Calculated properties

Q: What does DFT-r2SCAN give for the (001) Zr3P surface (P4_2/n, tetragonal)?
A: The vacuum work function is 3.75 eV.

Q: What does DFT-r2SCAN give for the (110) surface of A15 Mo3Pt (Pm-3n) (ending in Pt over Mo)?
A: The vacuum work function is 4.91 eV.

Task: estimate the DFT-r2SCAN result for the (111) ScRu3C surface (Pm-3m, cubic) (ScRu3 termination above C).
Answer: vacuum work function 4.54 eV

Task: estimate the DFT-r2SCAN result for the (103) Ba2Mn3Sb2O2 surface (I4/mmm, tetragonal) (half a layer of MnO termination above BaMn).
Answer: vacuum work function 2.40 eV

Q: What does DFT-PBEsol give for the (331) Heusler Ni2HfAl surface (Fm-3m, cubic) (spin-restricted)?
A: The vacuum work function is 4.33 eV.

Task: estimate the DFT-r2SCAN result for a (100)-oriented surface of ruthenarsenite (RuAs) (half a layer of Ru termination above As).
Answer: vacuum work function 3.65 eV

Task: estimate the DFT-r2SCAN result for the (001) La3Co2Ga3 surface (C2/m, monoclinic) (spin-restricted).
Answer: vacuum work function 3.00 eV

Q: What does DFT-r2SCAN give for the (110) WN surface (Pm-3m, cubic)?
A: The vacuum work function is 3.87 eV.
In the lab, WN (phase not stated) shows a work function of 5 eV.

Q: What does DFT-r2SCAN give for the (10-12) Y3As2Te surface (P-3m1, trigonal)?
A: The vacuum work function is 3.05 eV.

Q: What does DFT-r2SCAN give for the (010) Co2SiP surface (C2/m, monoclinic) (spin-restricted)?
A: The vacuum work function is 5.16 eV.

Q: What does DFT-r2SCAN give for the (311) TiSi2-type TiGe2 surface?
A: The vacuum work function is 4.32 eV.

Q: What does DFT-r2SCAN give for the (101) surface of Cu2HgSnS4 (I-42m) (ending in S over Cu)?
A: The vacuum work function is 6.12 eV.

Q: What does r2SCAN+rVV10 give for the (01-11) BiIn3Te2 surface (P-3m1, trigonal)?
A: The vacuum work function is 4.30 eV.

Q: What does DFT-HSE06 give for a (001) film of RhPt2Bi4 (ca. 12 Å thick, in the ordered crystal's own setting)?
A: The vacuum work function is 4.27 eV.

Task: estimate the DFT-r2SCAN result for the (10-14) NiPt2Ag surface (R-3m, rhombohedral) (NiPt2Ag termination above NiPt2Ag).
Answer: vacuum work function 5.03 eV

Task: estimate the DFT-r2SCAN result for the (11-20) SrPtZn surface (P6_3/mmc, hexagonal) (thickness t = 6.5 Å).
Answer: vacuum work function 3.27 eV

Q: What does DFT-r2SCAN give for the (110) LaNiSn2 surface (Cmcm, orthorhombic) (spin-restricted)?
A: The vacuum work function is 3.29 eV.

Q: What does DFT-r2SCAN give for the (331) cubic Laves phase SrPd2 surface?
A: The vacuum work function is 2.94 eV.

Task: estimate the DFT-r2SCAN result for the (011) Ba2CaSn2N2 surface (P2_1/m, monoclinic).
Answer: vacuum work function 2.89 eV

Q: What does DFT-r2SCAN give for the (211) surface of FeOs (Pm-3m)?
A: The vacuum work function is 4.70 eV.

Q: What does DFT-HSE06 give for a (010) film of Y7Pd2S2 (about 15 Å thick (on the ordered crystal's own axes), with La for the outermost Y)?
A: The vacuum work function is 3.33 eV.

Q: What does DFT-PBEsol give for the (331) surface of LiTiZn2 (Fm-3m)?
A: The vacuum work function is 3.87 eV.

Q: What does AM05 give for the (100) surface of WRu3 (I4/mmm) (5.7 Å film)?
A: The vacuum work function is 4.41 eV.

Task: estimate the DFT-r2SCAN result for the (100) Sc2ZrCu surface (P4/mmm, tetragonal) (ZrCu termination above 2 Sc).
Answer: vacuum work function 3.56 eV